formula, symmetry, system, functional, remark, result
cuprite Cu2O(110)/cubic ZnTe(110) interface, -, -, r2SCAN+rVV10, -, shortest distance across 1.98 Å; interface dipole -0.265 eV
Ba4InPu3O12, P-1, -, r2SCAN+U, -, magnetisation 0.11 T
VO, Pmmn, temperature: 300, Boltzmann equation in r2SCAN+U, without scattering by spins, mean lattice thermal conductivity in r2SCAN+U at 300 K 59.8 W/(m K); lattice thermal conductivity in its worst direction at 300 K by the Boltzmann equation in r2SCAN+U 51.81 W/(m K); ratio of the best direction's lattice thermal conductivity to the worst's at 300 K by the Boltzmann equation in r2SCAN+U 1.35
PdGeS3, "C2/m, No. 12", -, r2SCAN+rVV10, -, volume 21 Å³/atom
Y8C3OSe3, "R-3m, No. 166", -, r²SCAN, -, mean Bader charge (Y) 1.70 e; mean Bader charge (C) -2.50 e; mean Bader charge (O) -1.55 e; mean Bader charge (Se) -1.52 e
Ag2Ba2F7, "C2/m, No. 12", -, r²SCAN, -, field gradient Vzz (Ag) -3.19 ×10²¹ V/m²; field gradient's asymmetry (Ag) 0.17; field gradient Vzz (Ba) 7.13 ×10²¹ V/m²; field gradient's asymmetry (Ba) 0.72; quadrupole coupling size (Ba) 40.7 MHz; highest NQR line (Ba) 22.0 MHz
ZnAlAsSe, R3m, holes, r2SCAN+SOC, -, highest power factor over relaxation time (300 K) 7.6 ×10¹⁰ W/(m K² s); highest power factor over relaxation time (600 K) 28 ×10¹⁰ W/(m K² s); highest power factor over relaxation time (900 K) 56 ×10¹⁰ W/(m K² s)
InNb4B2P, "P-6m2, No. 187", -, r²SCAN, -, plasma frequency 2.10 eV; rms Fermi velocity 3.35 ×10⁵ m/s; resistivity times mean free path 43.8 ×10⁻¹⁶ Ω m²; lowest plasma frequency 2.01 eV; highest plasma frequency 2.14 eV; resistivity times mean free path along best axis 39.8 ×10⁻¹⁶ Ω m²
InAlB2N4, P3m1, -, WC, -, theoretical band gap 0.9 eV
AlPt5Y, "P4/mmm, No. 123", -, r²SCAN, -, plasma frequency 4.70 eV; rms Fermi velocity 5.12 ×10⁵ m/s; resistivity times mean free path 13.1 ×10⁻¹⁶ Ω m²; lowest plasma frequency 3.72 eV; highest plasma frequency 5.13 eV; resistivity times mean free path along best axis 12.0 ×10⁻¹⁶ Ω m²
PbSi3C3Sn, "Pm, No. 6", +2% isotropic strain within the (001) plane, PBEsol, -, volume 16 Å³/atom
orthorhombic Bi2S3(100)/h-YInO3(11-20) interface, -, -, r2SCAN+rVV10, -, work of separation 0.52 J/m²; shortest distance across 2.27 Å; interface dipole 0.15 eV
AlGaSe3, "Cc, No. 9", -, r2SCAN+rVV10, -, quadrupole coupling size (Al) 6.61 MHz; highest NQR line (Al) 1.96 MHz
FeHfGe, "I4/mmm, No. 139", -, r²SCAN, -, permittivity at 633 nm (ε1) 1.7; permittivity at 633 nm (ε2) 17
TlCs4Br6, "P4/mnc, No. 128", -, HSE06, -, theoretical band gap 0.6 eV
WFeO4, "P2/c, No. 13", -, "r2SCAN, with independent particles", -, film's extinction coefficient k at 193 nm 1.06; film's refractive index n at 193 nm 1.82